Task: estimate the PBE0 result for F on O's site next to Ge on Al's site in α-Al2O3 (R-3c) (remark: some electrons of F_O–Ge_Al(-3) may be the host's own).
Answer: (0/3-) CTL above the VBM 7.74 eV

Q: What does r2SCAN with HSE06 band edges give for Li on Ca's site in Ca2Ge3O8 (C2/m) (remark: further charges may be stable)?
A: The acceptor ionization energy (0/-) is 1.58 eV and the (0/-) CTL below the CBM is 3.48 eV.

Q: What does HSE06 give for the Li interstitial in a-Te–O (33.3 at.% Te and 66.7 at.% O) (site-to-site average) (remark: this method failed its lab check; a learned potential made the glass; the carrier often lies away from the defect)?
A: The (+/0) CTL above the VBM is 2.91 eV and the donor ionization energy (+/0) is 1.01 eV.

Q: What does DD-RSH-CAM give for Co on Mo's site in Y2Mo3O12 (P-421m) (site 4e at 0.21 0.71 0.64)?
A: The (+/0) CTL above the VBM is 0.84 eV, the donor ionization energy (+/0) is 6.21 eV, the acceptor ionization energy (0/-) is 3.09 eV, the (0/-) CTL below the CBM is 3.96 eV, the (-/2-) CTL above the VBM is 3.80 eV and the (-/2-) CTL below the CBM is 3.25 eV.

Task: estimate the DD-RSH-CAM result for a Cs vacancy in CdYCsSe3 (Cmcm) (remark: further charges may be stable).
Answer: acceptor ionization energy (0/-) 0.57 eV and (0/-) CTL below the CBM 3.21 eV

Task: estimate the r2SCAN with HSE06 band edges result for P on the Al site in chalcopyrite AlGaP2.
Answer: (2+/+) CTL above the VBM 1.10 eV, (2+/+) CTL below the CBM 1.18 eV, (+/0) CTL above the VBM 1.51 eV, donor ionization energy (+/0) 0.77 eV, acceptor ionization energy (0/-) 2.05 eV and (0/-) CTL below the CBM 0.23 eV

Q: What does r2SCAN+rVV10 with HSE06 band edges give for an Ag vacancy in SnAg2Te2S (Cmc21)?
A: The acceptor ionization energy (0/-) is 0.07 eV and the (0/-) CTL below the CBM is 0.52 eV.

Q: What does HSE06 give for Se on the Ga site in β-Ga2Se3 (crystallographic site 4a located at 0.03, 0.25, 0.5) (remark: further charges may be stable)?
A: The (-/2-) CTL above the VBM is 1.99 eV, the (-/2-) CTL below the CBM is 0.12 eV, the (2-/3-) CTL above the VBM is 2.08 eV and the (2-/3-) CTL below the CBM is 0.03 eV.

Task: estimate the HSE06 result for the H interstitial in orthorhombic ZrCaO3.
Answer: (+/-) CTL above the VBM 4.33 eV and (+/-) CTL below the CBM 1.33 eV

Q: What does HSE06 give for Ni substituting for Li in Nb3LiO8 (Cmcm) (remark: further charges may be stable)?
A: The (3+/2+) CTL above the VBM is 0.52 eV, the (3+/2+) CTL below the CBM is 3.62 eV, the (2+/+) CTL above the VBM is 0.54 eV, the (2+/+) CTL below the CBM is 3.61 eV, the (+/0) CTL above the VBM is 3.63 eV and the donor ionization energy (+/0) is 0.52 eV.

Q: What does r2SCAN with HSE06 band edges give for Cl substituting for O in Ba3P2O8 (R-3m) (Wyckoff 6c, x = 0, y = 0, z = 0.33) (remark: further charges may be stable)?
A: The (+/-) CTL above the VBM is 4.58 eV and the (+/-) CTL below the CBM is 2.42 eV.

Task: estimate the DD-RSH-CAM result for Ta on Mg's site in MgZn7Se8 (F-43m).
Answer: (3+/2+) CTL above the VBM 0.46 eV, (3+/2+) CTL below the CBM 2.71 eV, (2+/+) CTL above the VBM 1.07 eV and (2+/+) CTL below the CBM 2.10 eV

Task: estimate the r2SCAN with HSE06 band edges result for a P vacancy in Ca4GeP4 (P42/nmc) (remark: further charges may be stable).
Answer: (2+/+) CTL above the VBM 0.05 eV and (2+/+) CTL below the CBM 0.75 eV

Q: What does HSE06 give for Ge on As's site in As2SeS2 (P21/c) (site 4e at 0.29 0.67 0.98)?
A: The (+/0) CTL above the VBM is 0.43 eV, the donor ionization energy (+/0) is 1.36 eV, the acceptor ionization energy (0/-) is 0.73 eV and the (0/-) CTL below the CBM is 1.07 eV.

Task: estimate the PBE0 result for a defect pair of an O vacancy and C substituting for O in baddeleyite-type HfO2 (remark: C_O–v_O(+8) may not be converged; C_O–v_O(+6) may not be converged).
Answer: (8+/6+) CTL above the VBM 1.57 eV

Task: estimate the HSE06 result for an O vacancy in SrCaC2O6 (Pmc21) (site 2b, x/a = 0.5, y/b = 0.15, z/c = 0.88).
Answer: (2+/+) CTL above the VBM 2.18 eV, (2+/+) CTL below the CBM 4.60 eV, (+/0) CTL above the VBM 2.73 eV, donor ionization energy (+/0) 4.06 eV, acceptor ionization energy (0/-) 5.94 eV and (0/-) CTL below the CBM 0.84 eV

Q: What does DD-RSH-CAM give for O substituting for N in CdCN2 (R-3m)?
A: The (+/-) CTL above the VBM is 3.37 eV and the (+/-) CTL below the CBM is 1.20 eV.

Q: What does HSE06 give for Si substituting for B in Mg3BN3 (P63/mmc)?
A: The (+/0) CTL above the VBM is 0.45 eV, the donor ionization energy (+/0) is 2.08 eV, the acceptor ionization energy (0/-) is 1.40 eV and the (0/-) CTL below the CBM is 1.14 eV.

Task: estimate the HSE06 result for the Zr self-interstitial in Zr3Ca2O8 (C2/m).
Answer: (4+/3+) CTL above the VBM 3.79 eV, (4+/3+) CTL below the CBM 1.61 eV, (+/0) CTL above the VBM 4.67 eV and donor ionization energy (+/0) 0.72 eV

Task: estimate the r2SCAN with HSE06 band edges result for Cu vacancy in CaCu2O4 (I41/a) (remark: further charges may be stable).
Answer: (2+/+) CTL above the VBM 0.74 eV, (2+/+) CTL below the CBM 1.53 eV, (+/-) CTL above the VBM 1.97 eV and (+/-) CTL below the CBM 0.30 eV

Q: What does HSE06 give for Li substituting for Zn in Zn2BaSi2O7 (Cmcm) (remark: further charges may be stable)?
A: The acceptor ionization energy (0/-) is 0.70 eV and the (0/-) CTL below the CBM is 4.57 eV.

Q: What does r2SCAN with HSE06 band edges give for As on O's site in ZnInGaO4 (R3m) (site 3a at 0 0 0.36) (remark: further charges may be stable)?
A: The acceptor ionization energy (0/-) is 2.63 eV and the (0/-) CTL below the CBM is 0.37 eV.

Task: estimate the r2SCAN with HSE06 band edges result for F substituting for S in NaKS (Pnma).
Answer: (+/0) CTL above the VBM 2.89 eV and donor ionization energy (+/0) 0.72 eV

Task: estimate the r2SCAN with HSE06 band edges result for Li substituting for Sr in CuLuSrS3 (Cmcm).
Answer: acceptor ionization energy (0/-) 0.05 eV and (0/-) CTL below the CBM 2.22 eV

Task: estimate the r2SCAN+rVV10 with HSE06 band edges result for F substituting for Te in Cd7MgTe8 (F-43m) (16e Wyckoff site, (x, y, z) = (0.12, 0.12, 0.12)).
Answer: (+/-) CTL above the VBM 1.24 eV and (+/-) CTL below the CBM 0.52 eV

Q: What does r2SCAN give for Te substituting for Al in a-Al–N (50 at.% Al and 50 at.% N) (site-to-site average) (remark: the same calculation in HSE06 failed its lab check in oxides; a learned potential made the glass)?
A: The (2+/+) CTL above the VBM is -0.15 eV and the (+/0) CTL above the VBM is 1.73 eV.

Q: What does r2SCAN+rVV10 with HSE06 band edges give for a S vacancy in Hg4SeS3 (Pmn21) (site 4b, x/a = 0.25, y/b = 0.33, z/c = 0.11) (remark: further charges may be stable)?
A: The (2+/+) CTL above the VBM is 0.30 eV, the (2+/+) CTL below the CBM is 0.01 eV, the (+/0) CTL above the VBM is 0.30 eV and the donor ionization energy (+/0) is 0.00 eV.

Task: estimate the r2SCAN with HSE06 band edges result for Mg substituting for Cu in stannite ZnCu2SiS4 (I-42m) (remark: further charges may be stable).
Answer: (+/-) CTL above the VBM 2.50 eV and (+/-) CTL below the CBM 0.05 eV

Q: What does r2SCAN with HSE06 band edges give for interstitial Ge in Pb3GeO5 (P21) (remark: further charges may be stable)?
A: The (4+/2+) CTL above the VBM is 1.49 eV, the (4+/2+) CTL below the CBM is 1.82 eV, the (2+/0) CTL above the VBM is 2.38 eV and the (2+/0) CTL below the CBM is 0.93 eV.

Q: What does r2SCAN+rVV10 with HSE06 band edges give for N on S's site in SiSeS (Cmmm) (remark: further charges may be stable)?
A: The acceptor ionization energy (0/-) is 1.28 eV and the (0/-) CTL below the CBM is 1.76 eV.

Q: What does r2SCAN with HSE06 band edges give for a Cs vacancy in Mg3Cs4H10 (Cmce) (8f lattice site located at 0, 0.05, 0.36)?
A: The (+/-) CTL above the VBM is 1.90 eV and the (+/-) CTL below the CBM is 2.37 eV.

Task: estimate the HSE06 result for F substituting for O in K2CdSe2O6 (R-3m).
Answer: (+/0) CTL above the VBM 2.57 eV, donor ionization energy (+/0) 2.90 eV, acceptor ionization energy (0/-) 3.40 eV and (0/-) CTL below the CBM 2.07 eV